{"formula": "Li3NdSb2", "sg": "P-3m1", "case": "n-type carriers", "xc": "r2SCAN + SOC", "remark": "The undoped crystal's own electrons and holes change the coefficient by 10 μV/K or more up to 10²⁰ per cm³ at 300 K, up to 10²⁰ at 600 K and up to 10²⁰ at 900 K, and the second set's often at heavier doping and lower temperature too. Those values hang on the overlap, and on giving electrons and holes the same relaxation time. r2SCAN can close a real gap. In the DFT code and without spin-orbit coupling, HSE06 gives these bands a gap of 0.07 eV", "Seebeck coefficient at 900 K (doping 1e+18 per cm³) [μV/K]": -31, "Seebeck coefficient at 900 K (doping 1e+19 per cm³) [μV/K]": -38, "Seebeck coefficient at 900 K (doping 1e+20 per cm³) [μV/K]": -87, "Seebeck coefficient at 900 K (doping 1e+21 per cm³) [μV/K]": -101}
{"formula": "Sr2ZrGeO6", "sg": "Fm-3m", "case": "holes", "xc": "r2SCAN + SOC", "Seebeck coefficient at 900 K (doping 1e+18 per cm³) [μV/K]": 841, "Seebeck coefficient at 900 K (doping 1e+19 per cm³) [μV/K]": 643, "Seebeck coefficient at 900 K (doping 1e+20 per cm³) [μV/K]": 445, "Seebeck coefficient at 900 K (doping 1e+21 per cm³) [μV/K]": 247}
{"formula": "AgGaGeSe4", "sg": "I-4", "case": "hole carriers", "xc": "HSE06 + SOC", "Seebeck coefficient at 900 K (doping 1e+18 per cm³) [μV/K]": 794, "Seebeck coefficient at 900 K (doping 1e+19 per cm³) [μV/K]": 596, "Seebeck coefficient at 900 K (doping 1e+20 per cm³) [μV/K]": 398, "Seebeck coefficient at 900 K (doping 1e+21 per cm³) [μV/K]": 201}
{"formula": "HfGe2F8", "sg": "C2/m", "case": "hole carriers", "xc": "r2SCAN + SOC", "Seebeck coefficient at 900 K (doping 1e+18 per cm³) [μV/K]": 814, "Seebeck coefficient at 900 K (doping 1e+19 per cm³) [μV/K]": 615, "Seebeck coefficient at 900 K (doping 1e+20 per cm³) [μV/K]": 416, "Seebeck coefficient at 900 K (doping 1e+21 per cm³) [μV/K]": 216}
{"formula": "Ga2AlSb3", "sg": "I-4m2", "case": "holes", "xc": "HSE06 + SOC", "Seebeck coefficient at 900 K (doping 1e+18 per cm³) [μV/K]": 534, "Seebeck coefficient at 900 K (doping 1e+19 per cm³) [μV/K]": 366, "Seebeck coefficient at 900 K (doping 1e+20 per cm³) [μV/K]": 186, "Seebeck coefficient at 900 K (doping 1e+21 per cm³) [μV/K]": 74}
{"formula": "TlSbF6", "sg": "R-3m", "case": "hole carriers", "xc": "HSE06 + SOC", "Seebeck coefficient at 900 K (doping 1e+18 per cm³) [μV/K]": 831, "Seebeck coefficient at 900 K (doping 1e+19 per cm³) [μV/K]": 632, "Seebeck coefficient at 900 K (doping 1e+20 per cm³) [μV/K]": 434, "Seebeck coefficient at 900 K (doping 1e+21 per cm³) [μV/K]": 233}
{"formula": "rosiaite-type PbSb2O6", "case": "n-type carriers", "xc": "HSE06 + SOC", "Seebeck coefficient at 900 K (doping 1e+18 per cm³) [μV/K]": -524, "Seebeck coefficient at 900 K (doping 1e+19 per cm³) [μV/K]": -328, "Seebeck coefficient at 900 K (doping 1e+20 per cm³) [μV/K]": -149}
{"formula": "Ca2Al2O5", "sg": "Ima2", "case": "holes", "xc": "r2SCAN + SOC", "Seebeck coefficient at 900 K (doping 1e+18 per cm³) [μV/K]": 701, "Seebeck coefficient at 900 K (doping 1e+19 per cm³) [μV/K]": 502, "Seebeck coefficient at 900 K (doping 1e+20 per cm³) [μV/K]": 305, "Seebeck coefficient at 900 K (doping 1e+21 per cm³) [μV/K]": 121}
{"formula": "Al2Se3", "sg": "Cc", "case": "hole carriers", "xc": "r2SCAN + SOC", "Seebeck coefficient at 900 K (doping 1e+18 per cm³) [μV/K]": 739, "Seebeck coefficient at 900 K (doping 1e+19 per cm³) [μV/K]": 541, "Seebeck coefficient at 900 K (doping 1e+20 per cm³) [μV/K]": 343, "Seebeck coefficient at 900 K (doping 1e+21 per cm³) [μV/K]": 148}
{"formula": "Ba3In2(PO4)4", "sg": "P21/c", "case": "hole carriers", "xc": "r2SCAN + SOC", "remark": "The holes are so heavy that they may hop rather than move in bands, which the calculation assumes", "Seebeck coefficient at 900 K (doping 1e+18 per cm³) [μV/K]": 819, "Seebeck coefficient at 900 K (doping 1e+19 per cm³) [μV/K]": 621, "Seebeck coefficient at 900 K (doping 1e+20 per cm³) [μV/K]": 423, "Seebeck coefficient at 900 K (doping 1e+21 per cm³) [μV/K]": 225}
{"formula": "PbB4O7", "sg": "Pmn21", "case": "n-type carriers", "xc": "HSE06 + SOC", "Seebeck coefficient at 900 K (doping 1e+18 per cm³) [μV/K]": -621, "Seebeck coefficient at 900 K (doping 1e+19 per cm³) [μV/K]": -424, "Seebeck coefficient at 900 K (doping 1e+20 per cm³) [μV/K]": -232, "Seebeck coefficient at 900 K (doping 1e+21 per cm³) [μV/K]": -75}
{"formula": "La3Ga5SiO14", "sg": "P3", "case": "electrons", "xc": "HSE06 + SOC", "Seebeck coefficient at 900 K (doping 1e+18 per cm³) [μV/K]": -523, "Seebeck coefficient at 900 K (doping 1e+19 per cm³) [μV/K]": -326, "Seebeck coefficient at 900 K (doping 1e+20 per cm³) [μV/K]": -148}
{"formula": "La3Y13O24", "sg": "C2", "case": "n-type carriers", "xc": "HSE06 + SOC", "Seebeck coefficient at 900 K (doping 1e+18 per cm³) [μV/K]": -564, "Seebeck coefficient at 900 K (doping 1e+19 per cm³) [μV/K]": -366, "Seebeck coefficient at 900 K (doping 1e+20 per cm³) [μV/K]": -179, "Seebeck coefficient at 900 K (doping 1e+21 per cm³) [μV/K]": -21}
{"formula": "CaYCuSe3", "sg": "Cmcm", "case": "electrons", "xc": "r2SCAN + SOC", "Seebeck coefficient at 900 K (doping 1e+18 per cm³) [μV/K]": -615, "Seebeck coefficient at 900 K (doping 1e+19 per cm³) [μV/K]": -420, "Seebeck coefficient at 900 K (doping 1e+20 per cm³) [μV/K]": -227, "Seebeck coefficient at 900 K (doping 1e+21 per cm³) [μV/K]": -76}
{"formula": "Zr2Pd2AlBi", "sg": "I-42d", "case": "n-type carriers", "xc": "HSE06 + SOC", "Seebeck coefficient at 900 K (doping 1e+18 per cm³) [μV/K]": -282, "Seebeck coefficient at 900 K (doping 1e+19 per cm³) [μV/K]": -414, "Seebeck coefficient at 900 K (doping 1e+20 per cm³) [μV/K]": -281, "Seebeck coefficient at 900 K (doping 1e+21 per cm³) [μV/K]": -116}
{"formula": "SnH5C2PO3", "sg": "Cc", "case": "n-type carriers", "xc": "HSE06 + SOC", "Seebeck coefficient at 900 K (doping 1e+18 per cm³) [μV/K]": -664, "Seebeck coefficient at 900 K (doping 1e+19 per cm³) [μV/K]": -466, "Seebeck coefficient at 900 K (doping 1e+20 per cm³) [μV/K]": -268, "Seebeck coefficient at 900 K (doping 1e+21 per cm³) [μV/K]": -79}